DFT results

## RbAlS3 (space group Cc)
r2SCAN+rVV10 results
electron density of states mass: 3.6 m_e
effective density of conduction states at 300 K: 1.7e+20 per cm³
distance to the next conduction band: 0.02 eV
hole mass: 1.8 m_e
hole density of states mass: 1.8 m_e
effective density of valence states at 300 K: 6.2e+19 per cm³

## HfCl4 (hafnium tetrachloride) (space group P2/c, #13)
r2SCAN+rVV10 results
electron density of states mass: 5.0 m_e
effective density of conduction states at 300 K: 2.8e+20 per cm³
distance to the next conduction band: 0.00 eV
hole mass: 2.6 m_e
hole density of states mass: 4.3 m_e
effective density of valence states at 300 K: 2.2e+20 per cm³

## RbSrMnBr5 (space group C2/c)
r2SCAN+U+rVV10 results
electron density of states mass: 0.24 m_e
effective density of conduction states at 300 K: 2.9e+18 per cm³
distance to the next conduction band of its spin: 1.23 eV
distance to the conduction bottom of the other spin: 0.33 eV
hole mass: 2.7 m_e
hole density of states mass: 1.6 m_e

## AmOS (space group Cmce, #64)
r2SCAN results
electron density of states mass: 28 m_e
effective density of conduction states at 300 K: 3.6e+21 per cm³
distance to the next conduction band of its spin: 0.00 eV
hole mass: 8.2 m_e
hole density of states mass: 11 m_e
effective density of valence states at 300 K: 9.1e+20 per cm³

## Rb3Li2TiF9 (space group P-3m1, #164)
r2SCAN results
electron density of states mass: 45 m_e
effective density of conduction states at 300 K: 7.6e+21 per cm³
distance to the next conduction band: 0.00 eV
hole mass: 5.4 m_e
hole density of states mass: 9.8 m_e
effective density of valence states at 300 K: 7.7e+20 per cm³

## SrHfO3 (space group Pnma)
r2SCAN results
electron density of states mass: 0.87 m_e
effective density of conduction states at 300 K: 2e+19 per cm³
distance to the next conduction band: 0.01 eV
hole mass: 3.7 m_e
hole density of states mass: 9.9 m_e
effective density of valence states at 300 K: 7.8e+20 per cm³

## BaPtS6 (space group P-1, #2)
r2SCAN+rVV10 results
electron density of states mass: 2.9 m_e
effective density of conduction states at 300 K: 1.2e+20 per cm³
distance to the next conduction band: 0.56 eV
hole mass: 1.3 m_e
hole density of states mass: 4.1 m_e
effective density of valence states at 300 K: 2.1e+20 per cm³

## KGdF4 (space group Pnma, #62)
r2SCAN results
electron density of states mass: 29 m_e
effective density of conduction states at 300 K: 4e+21 per cm³
distance to the next conduction band of its spin: 0.00 eV
distance to the conduction bottom of the other spin: 1.76 eV
hole mass: 32 m_e
hole density of states mass: 15 m_e

## Li3MoCl6 (space group P-31c)
r2SCAN+U results
electron density of states mass: 7.4 m_e
effective density of conduction states at 300 K: 5e+20 per cm³
distance to the next conduction band of its spin: 0.00 eV
distance to the conduction bottom of the other spin: 0.34 eV
hole mass: 3.8 m_e
hole density of states mass: 8.4 m_e

## Sr3FeRhO6 (space group R-3c, #167)
r2SCAN+U results
electron density of states mass: 16 m_e
effective density of conduction states at 300 K: 1.6e+21 per cm³
distance to the next conduction band of its spin: 0.00 eV
distance to the conduction bottom of the other spin: 1.16 eV
hole mass: 2.5 m_e
hole density of states mass: 2.3 m_e

## WOBr4 (tungsten oxytetrabromide) (space group I4, #79)
r2SCAN+rVV10 results
electron density of states mass: 1.5 m_e
effective density of conduction states at 300 K: 4.6e+19 per cm³
distance to the next conduction band: 0.52 eV
hole mass: 2.9 m_e
hole density of states mass: 7.7 m_e
effective density of valence states at 300 K: 5.3e+20 per cm³

## Tl2ZnGeSe4 (space group I-42m, #121)
r2SCAN+rVV10 results
electron density of states mass: 0.40 m_e
effective density of conduction states at 300 K: 6.3e+18 per cm³
distance to the next conduction band: 1.31 eV
hole mass: 0.60 m_e
hole density of states mass: 1.2 m_e
effective density of valence states at 300 K: 3.1e+19 per cm³

## Na2SnSiO4(CO3) (space group P2_1/m, #11)
r2SCAN results
electron density of states mass: 0.61 m_e
effective density of conduction states at 300 K: 1.2e+19 per cm³
distance to the next conduction band: 1.13 eV
hole mass: 44 m_e
hole density of states mass: 23 m_e
effective density of valence states at 300 K: 2.7e+21 per cm³

## K3NbTe2S2 (space group Fmm2, #42)
r2SCAN+rVV10 results
electron density of states mass: 1.3 m_e
effective density of conduction states at 300 K: 3.8e+19 per cm³
distance to the next conduction band: 0.15 eV
hole mass: 0.88 m_e
hole density of states mass: 1.2 m_e
effective density of valence states at 300 K: 3.5e+19 per cm³

## BaSr2Ti2O7 (space group I4/mmm, #139)
r2SCAN results
electron density of states mass: 1.6 m_e
effective density of conduction states at 300 K: 5.2e+19 per cm³
distance to the next conduction band: 0.04 eV
hole mass: 2.2 m_e
hole density of states mass: 3.2 m_e
effective density of valence states at 300 K: 1.5e+20 per cm³

## Tl5Hg2I4Br5 (space group I4/mcm, #140)
r2SCAN+rVV10 results
electron density of states mass: 2.7 m_e
effective density of conduction states at 300 K: 1.1e+20 per cm³
distance to the next conduction band: 0.00 eV
hole mass: 1.8 m_e
hole density of states mass: 1.6 m_e
effective density of valence states at 300 K: 5.2e+19 per cm³

## K2PuF7 (space group C2/c)
r2SCAN results
electron density of states mass: 18 m_e
effective density of conduction states at 300 K: 1.9e+21 per cm³
distance to the next conduction band of its spin: 0.00 eV
distance to the conduction bottom of the other spin: 0.85 eV
hole density of states mass: 24 m_e
effective density of valence states at 300 K: 3e+21 per cm³

## MgGaCrS4 (space group Imma, #74)
r2SCAN results
electron density of states mass: 0.44 m_e
effective density of conduction states at 300 K: 7.3e+18 per cm³
distance to the next conduction band of its spin: 0.24 eV
hole mass: 1.2 m_e
hole density of states mass: 2.2 m_e
effective density of valence states at 300 K: 8e+19 per cm³

## CsTa(PO4)2 (space group C2/m)
r2SCAN results
electron density of states mass: 2.2 m_e
effective density of conduction states at 300 K: 8.3e+19 per cm³
distance to the next conduction band: 0.14 eV
hole mass: 5.9 m_e
hole density of states mass: 8.5 m_e
effective density of valence states at 300 K: 6.2e+20 per cm³

## NaAg2AlF6 (space group R-3, #148)
r2SCAN results
electron density of states mass: 0.52 m_e
effective density of conduction states at 300 K: 9.5e+18 per cm³
distance to the next conduction band: 3.38 eV
hole mass: 9.5 m_e
hole density of states mass: 26 m_e
effective density of valence states at 300 K: 3.4e+21 per cm³

## AuNb(PO4)2 (space group C2/m, #12)
r2SCAN results
electron density of states mass: 2.1 m_e
effective density of conduction states at 300 K: 7.5e+19 per cm³
distance to the next conduction band: 0.09 eV
hole mass: 9.7 m_e
hole density of states mass: 11 m_e
effective density of valence states at 300 K: 9.1e+20 per cm³

## Cs2PtICl3 (space group Amm2)
r2SCAN+rVV10 results
electron density of states mass: 1.5 m_e
effective density of conduction states at 300 K: 4.4e+19 per cm³
distance to the next conduction band: 2.66 eV
hole mass: 4.7 m_e
hole density of states mass: 5.6 m_e
effective density of valence states at 300 K: 3.4e+20 per cm³

## MnO2 (manganese dioxide) (space group P6_3mc, #186)
r2SCAN+U+rVV10 results
electron density of states mass: 2.0 m_e
effective density of conduction states at 300 K: 7.1e+19 per cm³
distance to the next conduction band of its spin: 0.37 eV
distance to the conduction bottom of the other spin: 0.63 eV
hole mass: 4.7 m_e
hole density of states mass: 13 m_e

## monoclinic cesium zinc phosphate
r2SCAN results
electron density of states mass: 0.46 m_e
effective density of conduction states at 300 K: 7.9e+18 per cm³
distance to the next conduction band: 0.32 eV
hole mass: 25 m_e
hole density of states mass: 17 m_e
effective density of valence states at 300 K: 1.8e+21 per cm³